Computed values

orthorhombic Zr-Ir-Al-Ga compound ZrIrAlGa [Cmc21] was studied in BLYP, where its near-Fermi-level density of states (DOS, window half-width ≈ 0.4 eV) equals 0.516 states/eV per atom.